With DFT-PBEsol, we obtain for caesium magnesium bromide (space group P6₃/mmc, no. 194) a unit-cell volume of 319.6 Å³ and a number of atoms in the cell of 10. Calculations on sodium magnesium arsenide (NaMgAs) (space group P4/nmm, no. 129) with DFT-PBE yield a conventional cell volume of 142.5 Å³, a number of atoms in the cell of 6 and a volume per atom of 23.74 Å³. Calculations on tin germanide (Sn₃Ge₅) (space group R3m, no. 160) with DFT-PBEsol yield a unit cell volume (hexagonal axes) of 652.9 Å³ and a number of formula units Z of 3. Calculations on dierbium trisulfide (space group Pnma, no. 62) with DFT-HSE06 yield a cell volume V of 416.6 Å³, a number of formula units Z of 4 and a volume per atom of 20.83 Å³. Calculations on La3O4At (space group P4/mmm) with PET-MAD-S 1.6 (machine-learned potential) yield a conventional cell volume (8 atoms) of 170.3 Å³ and a volume per atom of 21.29 Å³. Calculations on RbF (space group R3m) with r2SCAN+D3(BJ)-ATM yield a conventional cell volume (hexagonal axes, 12 atoms) of 263.6 Å³. With DFT-r2SCAN, we obtain for ZrSi₆C₃Ge₄ (space group Imm2, no. 44) a unit cell volume (28 atoms) of 466.0 Å³. With DFT-r2SCAN, we obtain for zirconium cobalt germanide (ZrCoGe) (space group P4/nmm, no. 129) a unit cell volume of 93.50 Å³ and a number of atoms in the cell of 6. Calculations on Ag7Cu2 (space group C2/m) with EAM (force field) yield a cell volume (18 atoms) of 290.3 Å³ and a volume per atom of 16.13 Å³. Calculations on chromium palladium phosphide (CrPdP) (space group P-62m, no. 189) with DFT-PBEsol yield a cell volume V (Z = 3) of 122.1 Å³. With HSE06+D3, we obtain for TiSeHI (space group Cm, no. 8) a cell volume V (8 atoms) of 146.5 Å³ and a volume per atom of 18.31 Å³. Calculations on Nb2Mo4IrGa (space group Pm) with SOGGA11 yield a volume of the conventional unit cell (8 atoms) of 126.6 Å³.